Compound & Symmetry & System & Functional & Result & observed \\
\hline
MoZn4In7Sn4Sb15I & P1 & - & a learned potential, harmonic, on a structure that the potential relaxed and DFT didn't & ratio of the lowest phonon gap's upper edge to its lower (1 if there is no gap) by a learned potential 1; zero-point energy by a learned potential 22.8 meV per atom; vibrational entropy at 298 K by a learned potential 1370 J/(mol K) & - \\
Ni7BeGe4 & Pm & element: Be & a learned potential, harmonic, on a structure that the potential relaxed and DFT didn't & ratio of the lowest phonon gap's upper edge to its lower (1 if there is no gap) by a learned potential 1.06; zero-point energy by a learned potential 35.0 meV per atom; vibrational entropy at 298 K by a learned potential 372 J/(mol K); mean frequency of Be's vibrations by a learned potential 308 cm⁻¹; root-mean-square displacement of Be along one axis at 298 K by a learned potential 0.116 Å & - \\
AuGa$_3$O$_6$ & #10 & - & PET-MAD, harmonic, on a structure that the potential relaxed and DFT didn't & ratio of the lowest phonon gap's upper edge to its lower (1 if there is no gap) by a learned potential 1.06; zero-point energy by a learned potential 69.7 meV per atom; vibrational entropy at 298 K by a learned potential 196 J/(mol K) & - \\
Sr3AuPO2 & P3m1 & - & PET-OMat, harmonic, on a structure that the potential relaxed and DFT didn't & ratio of the lowest phonon gap's upper edge to its lower (1 if there is no gap) by a learned potential 1; zero-point energy by a learned potential 33.5 meV per atom; vibrational entropy at 298 K by a learned potential 238.0 J/(mol K) & - \\
magnesium telluride (MgTe) & #181 & - & a learned potential, harmonic, on a structure that the potential relaxed and DFT didn't & ratio of the lowest phonon gap's upper edge to its lower (1 if there is no gap) by a learned potential 1.11; zero-point energy by a learned potential 28.2 meV per atom; vibrational entropy at 298 K by a learned potential 77.4 J/(mol K) & MgTe (phase not stated): standard entropy 74.5 J/(mol K) (298 K) \\
LiAuGe$_2$Cl$_6$ & #205 & - & a learned potential, harmonic, on a structure that the potential relaxed and DFT didn't & ratio of the lowest phonon gap's upper edge to its lower (1 if there is no gap) by a learned potential 1.17; zero-point energy by a learned potential 33.2 meV per atom; vibrational entropy at 298 K by a learned potential 362 J/(mol K) & - \\
AgLaMgSe$_3$ & #62 & - & PET-MAD, harmonic, on a structure that the potential relaxed and DFT didn't & ratio of the lowest phonon gap's upper edge to its lower (1 if there is no gap) by a learned potential 1; zero-point energy by a learned potential 23.1 meV per atom; vibrational entropy at 298 K by a learned potential 248.4 J/(mol K) & - \\
NiAlSb & #156 & - & PET-MAD, harmonic, on a structure that the potential relaxed and DFT didn't & ratio of the lowest phonon gap's upper edge to its lower (1 if there is no gap) by a learned potential 1; zero-point energy by a learned potential 34.4 meV per atom; vibrational entropy at 298 K by a learned potential 100.5 J/(mol K) & - \\
Mg$_3$TiO$_5$ & #63 & - & PET-MAD, harmonic, on a structure that the potential relaxed and DFT didn't & ratio of the lowest phonon gap's upper edge to its lower (1 if there is no gap) by a learned potential 1; zero-point energy by a learned potential 73.9 meV per atom; vibrational entropy at 298 K by a learned potential 131.4 J/(mol K) & - \\
LuMoGe & #62 & - & PET-MAD, harmonic, on a structure that the potential relaxed and DFT didn't & ratio of the lowest phonon gap's upper edge to its lower (1 if there is no gap) by a learned potential 1.03; zero-point energy by a learned potential 28.2 meV per atom; vibrational entropy at 298 K by a learned potential 105.3 J/(mol K) & - \\
BaSrY$_2$S$_5$ & #63 & - & PET-MAD, harmonic, on a structure that the potential relaxed and DFT didn't & ratio of the lowest phonon gap's upper edge to its lower (1 if there is no gap) by a learned potential 1; zero-point energy by a learned potential 32.1 meV per atom; vibrational entropy at 298 K by a learned potential 297.9 J/(mol K) & - \\
Ca$_3$MoO$_6$ & #14 & - & a learned potential, harmonic, on a structure that the potential relaxed and DFT didn't & ratio of the lowest phonon gap's upper edge to its lower (1 if there is no gap) by a learned potential 1.06; zero-point energy by a learned potential 63.4 meV per atom; vibrational entropy at 298 K by a learned potential 199 J/(mol K) & - \\
strontium peroxide (SrO$_2$) & #139 & - & PET-MAD, harmonic, on a structure that the potential relaxed and DFT didn't & ratio of the lowest phonon gap's upper edge to its lower (1 if there is no gap) by a learned potential 2.26; zero-point energy by a learned potential 48.9 meV per atom; vibrational entropy at 298 K by a learned potential 83.7 J/(mol K) & standard entropy 54 J/(mol K) \\
Zr$_{27}$Ti$_{26}$C$_{54}$As & #2 & element: As & a learned potential, harmonic, on a structure that the potential relaxed and DFT didn't & ratio of the lowest phonon gap's upper edge to its lower (1 if there is no gap) by a learned potential 1.08; zero-point energy by a learned potential 76.1 meV per atom; vibrational entropy at 298 K by a learned potential 1598 J/(mol K); mean frequency of As's vibrations by a learned potential 97 cm⁻¹; root-mean-square displacement of As along one axis at 298 K by a learned potential 0.125 Å & - \\
Mg$_3$WP$_4$ & #147 & - & PET-MAD, harmonic, on a structure that the potential relaxed and DFT didn't & ratio of the lowest phonon gap's upper edge to its lower (1 if there is no gap) by a learned potential 1.08; zero-point energy by a learned potential 46.2 meV per atom; vibrational entropy at 298 K by a learned potential 200.0 J/(mol K) & - \\
Na$_3$Zn$_2$P$_3$ & #74 & - & PET-MAD, harmonic, on a structure that the potential relaxed and DFT didn't & ratio of the lowest phonon gap's upper edge to its lower (1 if there is no gap) by a learned potential 1.39; zero-point energy by a learned potential 34.2 meV per atom; vibrational entropy at 298 K by a learned potential 254.4 J/(mol K) & - \\
SrV$_4$O$_9$ & #85 & element: Sr & a learned potential, harmonic, on a structure that the potential relaxed and DFT didn't & ratio of the lowest phonon gap's upper edge to its lower (1 if there is no gap) by a learned potential 1.34; zero-point energy by a learned potential 75.0 meV per atom; vibrational entropy at 298 K by a learned potential 255 J/(mol K); mean frequency of Sr's vibrations by a learned potential 146 cm⁻¹ & - \\
ordered In$_{0.5}$Ga$_{0.5}$AlO$_3$ & #15 & - & a learned potential, harmonic, on a structure that the potential relaxed and DFT didn't & ratio of the lowest phonon gap's upper edge to its lower (1 if there is no gap) by a learned potential 1.04; zero-point energy by a learned potential 81.0 meV per atom; vibrational entropy at 298 K by a learned potential 79.5 J/(mol K) & - \\
ordered HgTe$_{0.8}$Se$_{0.2}$ & #82 & - & a learned potential, harmonic, on a structure that the potential relaxed and DFT didn't & ratio of the lowest phonon gap's upper edge to its lower (1 if there is no gap) by a learned potential 1.23; zero-point energy by a learned potential 17.1 meV per atom; vibrational entropy at 298 K by a learned potential 105.6 J/(mol K) & - \\
AgTiVO$_5$ & #62 & - & PET-MAD, harmonic, on a structure that the potential relaxed and DFT didn't & ratio of the lowest phonon gap's upper edge to its lower (1 if there is no gap) by a learned potential 1.36; zero-point energy by a learned potential 64.0 meV per atom; vibrational entropy at 298 K by a learned potential 184.8 J/(mol K) & - \\
Cu$_5$GaO$_4$ & #164 & - & PET-MAD, harmonic, on a structure that the potential relaxed and DFT didn't & ratio of the lowest phonon gap's upper edge to its lower (1 if there is no gap) by a learned potential 1.04; zero-point energy by a learned potential 55.6 meV per atom; vibrational entropy at 298 K by a learned potential 270 J/(mol K) & - \\
C49 titanium disilicide (TiSi2) & #63 & - & a learned potential, harmonic, on a structure that the potential relaxed and DFT didn't & ratio of the lowest phonon gap's upper edge to its lower (1 if there is no gap) by a learned potential 1; zero-point energy by a learned potential 54.3 meV per atom; vibrational entropy at 298 K by a learned potential 59.1 J/(mol K) & TiSi2 (Fddd): standard entropy 61.1 J/(mol K) (298.15 K) \\
ordered Cu$_2$Sn$_{0.75}$Ge$_{0.25}$S$_3$ & #1 & - & a learned potential, harmonic, on a structure that the potential relaxed and DFT didn't & ratio of the lowest phonon gap's upper edge to its lower (1 if there is no gap) by a learned potential 1.34; zero-point energy by a learned potential 37.3 meV per atom; vibrational entropy at 298 K by a learned potential 193.8 J/(mol K) & - \\
Y$_2$IrSe$_5$ & #8 & - & PET-MAD, harmonic, on a structure that the potential relaxed and DFT didn't & ratio of the lowest phonon gap's upper edge to its lower (1 if there is no gap) by a learned potential 1; zero-point energy by a learned potential 27.4 meV per atom; vibrational entropy at 298 K by a learned potential 292.8 J/(mol K) & - \\
Cu$_2$RuO$_5$ & #10 & - & PET-OMat, harmonic, on a structure that the potential relaxed and DFT didn't & ratio of the lowest phonon gap's upper edge to its lower (1 if there is no gap) by a learned potential 1; zero-point energy by a learned potential 62.5 meV per atom; vibrational entropy at 298 K by a learned potential 158.4 J/(mol K) & - \\
Cr2VO5 & P-1 & - & PET-OMat, harmonic, on a structure that the potential relaxed and DFT didn't & ratio of the lowest phonon gap's upper edge to its lower (1 if there is no gap) by a learned potential 1; zero-point energy by a learned potential 73.8 meV per atom; vibrational entropy at 298 K by a learned potential 120.0 J/(mol K) & - \\
triiron aluminide (Fe$_3$Al) & #225 & - & a learned potential, harmonic, on a structure that the potential relaxed and DFT didn't & ratio of the lowest phonon gap's upper edge to its lower (1 if there is no gap) by a learned potential 1.1; zero-point energy by a learned potential 42.6 meV per atom; vibrational entropy at 298 K by a learned potential 104.0 J/(mol K) & - \\
Rb$_2$PbSe$_2$ & #14 & - & a learned potential, harmonic, on a structure that the potential relaxed and DFT didn't & ratio of the lowest phonon gap's upper edge to its lower (1 if there is no gap) by a learned potential 1.08; zero-point energy by a learned potential 16.2 meV per atom; vibrational entropy at 298 K by a learned potential 255.0 J/(mol K) & - \\
BaHf(BO$_3$)$_2$ & #148 & - & a learned potential, harmonic, on a structure that the potential relaxed and DFT didn't & ratio of the lowest phonon gap's upper edge to its lower (1 if there is no gap) by a learned potential 1.06; zero-point energy by a learned potential 93.5 meV per atom; vibrational entropy at 298 K by a learned potential 193 J/(mol K) & - \\
PdTiS$_2$ & #12 & - & PET-OMat, harmonic, on a structure that the potential relaxed and DFT didn't & ratio of the lowest phonon gap's upper edge to its lower (1 if there is no gap) by a learned potential 1.06; zero-point energy by a learned potential 36.3 meV per atom; vibrational entropy at 298 K by a learned potential 124.4 J/(mol K) & - \\
LaBiRuO$_5$ & #14 & - & PET-OMat, harmonic, on a structure that the potential relaxed and DFT didn't & ratio of the lowest phonon gap's upper edge to its lower (1 if there is no gap) by a learned potential 1.03; zero-point energy by a learned potential 51.9 meV per atom; vibrational entropy at 298 K by a learned potential 198.4 J/(mol K) & - \\
La$_2$Zn$_2$S$_5$ & #62 & - & PET-MAD, harmonic, on a structure that the potential relaxed and DFT didn't & ratio of the lowest phonon gap's upper edge to its lower (1 if there is no gap) by a learned potential 1.09; zero-point energy by a learned potential 33.3 meV per atom; vibrational entropy at 298 K by a learned potential 296.1 J/(mol K) & - \\